[r2SCAN] Ba2CoPtN in P4/mmm: per-atom electron population of the occupied N(2p) states = 4.5, normalized first moment of the occupied N 2p projected density of states about EF = -3.32 eV
[r2SCAN+rVV10] Y4PtTe2S in P2/m: 400–700 nm absorption cross section per volume of a sphere in water in the small-particle limit = 13 μm²/μm³, 700–1350 nm absorption cross section per volume of a sphere in water in the small-particle limit = 14 μm²/μm³